DFT results

formula & space group & case & functional & remark & result & measured \\
\hline
Au$_4$Sr$_2$Ba$_5$ & C2/m & - & r2SCAN & - & states at the Fermi level 0.72 per eV per atom & - \\
Fe4Ir2AlSi & P-4m2 & - & r2SCAN & - & states at the Fermi level 0.52 per eV per atom & - \\
I-42d CuInSe2(110) on P-4m2 Ga2AsP(112) [zincblende (110)], fit 2 & - & - & r2SCAN+rVV10 with HSE06 band edges & not checked against measurements & valence offset (film less substrate) -0.10 eV; conduction offset (film less substrate) -1.12 eV & - \\
ZnNaAs & P4/nmm & - & HSE06 & - & theoretical least direct gap 1.22 eV; theoretical band gap with spin-orbit coupling 1.13 eV & - \\
FeMnBaF$_7$ & P2$_1$/c & - & r2SCAN+U & - & energy of formation -3.25 eV per atom & - \\
Fe5NiAl6 & Cmmm & - & r2SCAN & - & resistivity times mean free path along worst axis 23.6 ×10⁻¹⁶ Ω m²; spin polarisation of current -15 % & - \\
thortveitite (Sc$_2$Si$_2$O$_7$) & - & (001) plane strained biaxially by +2.4% & HSE06+BSE & - & binding energy of the lowest direct exciton 1.192 eV; energy of the lowest bright exciton 5.580 eV; refractive index at 589 nm with excitons 1.876 & unstrained Sc2Si2O7 (thortveitite, C2/m): refractive index = 1.809 (single crystal, at 589 nm, greatest principal value) \\
AuAgTa & P4/nmm & - & r2SCAN & - & bulk modulus 154 GPa & - \\
Sc$_2$MgSiO$_6$ & R$\bar{3}$ & - & r2SCAN+rVV10 & - & theoretical smallest direct gap 5.163 eV & - \\
CuNpPO & P4/nmm & uniaxial [001] strain of +2.4% & BLYP+U & - & density of states within about 0.2 eV of the Fermi level 0.803 states/eV per atom; spin polarisation near the Fermi level 78.30 %; largest spin moment on one atom 3.535 μB & - \\
MoW$_3$B$_4$ & Imm2 & - & r2SCAN & - & mean Bader basin volume (W) 12.8 Å³; mean Bader basin volume (Mo) 12.3 Å³; mean Bader basin volume (B) 8.0 Å³ & - \\
InBiTe$_3$ & P2$_1$/m & - & r2SCAN+rVV10 & elastically unstable & density 6.01 g/cm³ & - \\
Li2Si4O9 & P21/c & - & r2SCAN & - & energy above competing phases 25 meV/atom & - \\
Ta$_2$Ba$_3$NaO$_9$ & P$\bar{3}$m1 & F$_{\mathrm{O}}$ center (next to 2 Ta), 1 out of 18 & PBEsol & - & substitution energy -3.03 eV & - \\
NaW$_2$O$_9$As & P2$_1$2$_1$2$_1$ & Mg$_{\mathrm{Na}}$ center, in the growth environment that most promotes this defect & r2SCAN with HSE06 band edges & further charges may be stable & formation energy with Fermi level at valence band top (charge +1) -1.27 eV & - \\
ZnBaF$_4$ & I4/mcm & - & r2SCAN & - & mean electron mass 0.60 electron masses & - \\